When electrons in Mg₂Ta₂O₇ [P1̄] is calculated with r²SCAN with spin–orbit coupling, the absolute Seebeck coefficient S(T = 900 K) at doping level N = 1e+18 cm⁻³ is -781 μV K⁻¹, the absolute Seebeck coefficient S(T = 900 K) at doping level N = 1e+19 cm⁻³ is -583 μV K⁻¹, the absolute Seebeck coefficient S(T = 900 K) at doping level N = 1e+20 cm⁻³ is -385 μV K⁻¹ and the absolute Seebeck coefficient S(T = 900 K) at doping level N = 1e+21 cm⁻³ is -191 μV K⁻¹.

When SrCu [P6₃/mmc] is calculated with r²SCAN+rVV10, the percentage change in lattice constant a for a volume change of 1% is 0.24 and the linear strain along c (%) per 1% increase in volume is 0.53.

We ran MS-B86bl on Zr₂Ge(101) surface [I4/mcm] (slab thickness = 10.4 Å) and found that its density of states within about 0.2 eV of the Fermi energy is 0.757 states/eV per atom.

We ran DFT-r2SCAN on NaPH [P1] and found that its electron effective mass for density of states calculations is 0.74 m_e, its conduction band effective density of states N_c at room temperature is 1.6e+19 per cm³, its ΔE to next CB is 0.77 eV, its effective hole mass is 2.4 m_e, its hole DOS effective mass is 4.2 m_e and its valence band effective density of states N_v at room temperature is 2.1e+20 per cm³.

When Ti3ZrNb2GeSi2 [Amm2] is calculated with HSE03, the calculated bandgap is 0.00 eV.

We ran r²SCAN with independent particles and HSE06's gap, where absorption reaches 1 per μm on stannite CuZn2GaSe4 [I-42m] (gap: HSE06, wavelength: 589, thickness: 500) and found that its absorption onset (α = 1 μm⁻¹) is 1.84 eV.

When BaSi2 [P6/mmm] is calculated with HSE12, the density of states within about 0.4 eV of the Fermi energy is 0.424 states/eV per atom.

We ran EAM (force field) on CoAl₆ [R3̄m] and found that its cell volume per atom is 15.8 Å³ per atom.

When AuGaSe₂ [P4₂/m] is calculated with DFT-r2SCAN (remark: without LO-TO splitting), the highest optical phonon frequency at Γ is 284 cm^-1.

We ran r²SCAN+rVV10 on P3₂21 SiO₂(011̄1) with an Ia3̄ In₂O₃(100) overlayer and found that its shortest interatomic distance across the interface is 1.58 Å.

We ran r²SCAN+U on YCu₃O₄ [Pm3̄n] and found that its Re ε_r at 633 nm wavelength is 3.8 and its ε_2 at 633 nm is 0.11.

When SrSmCuS₃ [Pnma] is calculated with DFT-HSE06 (remark: 4f levels left out), the calculated bandgap is 2.15 eV.

We ran DFT-r2SCAN on Y₃Mg₃IrPtCu [P6̄] and found that its N(E_F) is 0.76 per eV per atom.

When NaBeAs [P4/nmm] is calculated with DFT-PBEsol, the ω_max(Γ) of the simulation cell is 533.0 cm^-1.

When YIrC [P4₂/mmc] is calculated with DFT-r2SCAN, the width of the photon-energy range with hyperbolic dispersion is 0.00 eV and the mean imaginary part of the interband dielectric function from 800 to 2500 nm is 19.

We ran r²SCAN+U on Ce₂InBr₈ [C2/m] and found that its avg. Bader vol. (Ce) is 21.4 Å3, its avg. Bader vol. (In) is 20.6 Å3 and its avg. Bader vol. (Br) is 39.0 Å3.

When dicesium pentasulfide [P2₁2₁2₁] is calculated with r²SCAN+rVV10, the modulus of rigidity (G) is 6.4 GPa, the Young modulus is 16.6 GPa, the transverse contraction ratio is 0.31, the ρ_calc is 3.24 g/cc, the incompressibility K is 14.1 GPa and the universal elastic anisotropy (A_U) is 0.72. Experiment gives it a density of 3.19 g/cm³.

When Os₃Be₁₇ [Im3̄] is calculated with DFT-r2SCAN, the avg. Bader vol. (Os) is 44.7 Å3 and the avg. Bader vol. (Be) is 2.5 Å3.

We ran DFT-HSE06 on potassium metaplumbate [Cmc2₁] and found that its high-frequency dielectric constant ε_∞ is 3.24, its optical refractive index is 1.80, its birefringence Δn is 0.250, its normal-incidence reflectance below the band gap is 0.081 and its electronic polarizability is 11.3 Å³ per formula unit.

When Ni₂S [Cmc2₁] is calculated with DFT-r2SCAN, the lightness in the CIE L*a*b* color space is 74, the CIE a* is 1, the CIELAB b* (+ yellow, − blue) is -3 and the chroma C* is 3.

We ran DFT-r2SCAN on La2Ir3PdAs4 [P-4m2] and found that its calculated bandgap is 0.00 eV.

When rock-salt CaO [Fm-3m] is calculated with revPBE+D3, the bulk modulus B is 110 GPa. In the lab, CaO (Fm-3m) shows a bulk modulus of 112.5 GPa (rock salt, 298 K, adiabatic, from single-crystal elastic constants, ultrasonic pulse).

We ran r²SCAN+rVV10 on NaLaSeS [R3m] and found that its electron effective mass is 0.65 m_e.

When AuNbS₃ [P2₁/m] is calculated with r²SCAN+rVV10, the elastic modulus c46 is -2.2 GPa.